Within DFT-HSE06, ordered MgHf0.5Ti0.5O3 in R3 is found to have a formation energy from the elements of -3.17 eV per atom.
Within DFT-HSE06, the strontium silicide SrSi23 in Pm-3n is found to have a theoretical E_gap of 0.00 eV.
Ni on La's site in amorphous La2O3 (mean over sites) was studied in DFT-HSE06 (remark: this method failed its lab check; a learned potential made the glass), where its (+/-) thermodynamic transition level above the valence band edge equals 1.21 eV and its (+/-) thermodynamic transition level below the conduction band edge equals 3.53 eV.
SrMg2Sb2 in I4/mmm was studied in DFT-HSE06, where its theoretical E_gap equals 0.71 eV.
V7(PO4)6 in P-1 was studied in r2SCAN+U, where its single-crystal elastic constant C45 equals -4.8 GPa, its single-crystal elastic constant C46 equals -4.7 GPa and its single-crystal elastic constant C56 equals 2.7 GPa.
A substitutionally disordered alloy of ScSe1−xAsx (x = 0.767) in Fm-3m was studied in DFT-r2SCAN, where its formation energy from the elements equals -1.69 eV per atom.
ordered In0.75Ga0.25Sb in R-3m was studied in DFT-r2SCAN, where its theoretical E_gap equals 0.00 eV.
Within HSE12s, La4SbTe3 in Cmmm (on the lattice of La4AsTe3) is found to have a density of states N(E) averaged over approximately EF ± 0.2 eV of 0.437 states/eV per atom.
the Ba-Mg-Ag compound Ba2Mg16Ag in R3m was studied in DFT-r2SCAN, where its mean Ba Bader volume equals 32.0 Å3, its mean Mg Bader volume equals 24.4 Å3 and its mean Ag Bader volume equals 40.0 Å3.
Within HSE06 + SOC, conduction electrons in Ag2CuSbS4 in I-42m is found to have a (PF/τ)_max (300 K) of 4.4 ×10¹⁰ W/(m K² s), a (PF/τ)_max (600 K) of 14 ×10¹⁰ W/(m K² s) and a (PF/τ)_max (900 K) of 26 ×10¹⁰ W/(m K² s).
Antisite vanadium on the zinc sublattice in columbite-type zinc metavanadate was studied in r2SCAN with HSE06 band edges (remark: further charges may be stable), where its spectral width of the emission at T = 300 K (h⁺ capture, initial q = +2) equals 0.59 eV.
Within DFT-PBEsol, the rubidium potassium scandium chloride RbK2ScCl6 in R-3 (+1.5% uniaxial strain along [11-20]) is found to have a frequency of the lowest Γ-point optical mode (negative values denote imaginary frequencies) of 56.63 1/cm, a ⟨ε∞⟩ of 2.601 and a polarization-averaged long-wavelength refractive index of 1.613.